First-principles data

DFT (r2SCAN) predicts that a dilute Sb solute in FeNi8 (I4/mmm) (remark: it replaces Fe) has a solution energy E_sol at solute saturation of 0.72 eV and a volume change of the host lattice of 7.7 Å³ per solute atom.

DFT (r2SCAN) gives orthorhombic Ni₄Pd (Immm, orthorhombic) an elastic tensor component C11 of 342 GPa, an elastic tensor component C12 of 168 GPa, an elastic tensor component C13 of 119 GPa, an elastic tensor component C22 of 267 GPa, an elastic tensor component C23 of 180 GPa and an elastic tensor component C33 of 314 GPa.

DFT-LDA gives CuOF (C2/m) a net magnetization of 0.00 μB/atom.

DFT (r2SCAN) predicts that orthorhombic KYMo₂O₈ (Pbcn, orthorhombic) has a bulk modulus divided by modulus of rigidity of 1.90, a longitudinal speed of sound of 3.85 km/s, a transverse sound velocity of 2.14 km/s, a mean sound velocity vm of 2.39 km/s, a Debye temperature θD of 285 K and an amorphous limit of the lattice thermal conductivity of 0.73 W m⁻¹ K⁻¹.